Computed values

formula	symmetry	method	remark	result
hexagonal SnGa₂O₄	No. 190	hybrid DFT (HSE06)	-	volume of the conventional unit cell 209.2 Å³; number of atoms in the cell 14
rhombohedral PbFeO₃	No. 148	r²SCAN+rVV10	-	volume of the conventional unit cell (hexagonal axes, Z = 6) 437.5 Å³
triclinic W₁₆HfSc₁₅N₄₈	No. 1	DFT (r2SCAN)	-	volume of the conventional unit cell (80 atoms) 927.2 Å³; volume per atom 11.59 Å³
monoclinic RuNa₂O₃	No. 12	DFT (LDA)	doubtful	volume of the conventional unit cell (Z = 4) 257.5 Å³
triclinic C₄H₄Cl₂	No. 2	r²SCAN+D3(BJ)	-	volume of the conventional unit cell (20 atoms) 261.1 Å³; volume per atom 13.06 Å³
hexagonal Ag₃F₄	No. 176	DFT (r2SCAN)	-	volume of the conventional unit cell 214.5 Å³; number of atoms in the cell 14
monoclinic SrTeF₆	No. 12	DFT (r2SCAN)	-	volume of the conventional unit cell 345.2 Å³; number of atoms in the cell 16; volume per atom 21.57 Å³
hexagonal AlGaTe₂	No. 187	r²SCAN+D4	-	volume of the conventional unit cell 248.8 Å³; number of formula units Z 2
tetragonal AlBe₃Pd₄	No. 123	DFT (r2SCAN)	-	volume of the conventional unit cell 95.20 Å³; number of formula units Z 1
MgPbSnSe3	P3m1	LAK	-	volume of the conventional unit cell (6 atoms) 163.0 Å³
Cu2InAlTe4	I-4	DFT (LDA)	-	volume of the conventional unit cell (16 atoms) 440.0 Å³; volume per atom 27.50 Å³
cubic OsTiPbNaO₆	No. 216	r²SCAN+rVV10	-	volume of the conventional unit cell 469.6 Å³; number of atoms in the cell 40; volume per atom 11.74 Å³
Rh2ZnGe	P4/mmm	hybrid DFT (HSE06)	-	volume of the conventional unit cell (Z = 1) 54.17 Å³
tetragonal Ni₂PdCo₂	No. 139	MACE-MPA-0 (machine-learned potential)	-	volume of the conventional unit cell 119.3 Å³; number of formula units Z 2
monoclinic KPN₅O₂	No. 14	DFT-PBEsol	-	volume of the conventional unit cell (Z = 4) 576.3 Å³; volume per atom 16.01 Å³
monoclinic Cu₃NbLi₄O₈	No. 12	revPBE	doubtful	volume of the conventional unit cell 328.7 Å³; number of atoms in the cell 32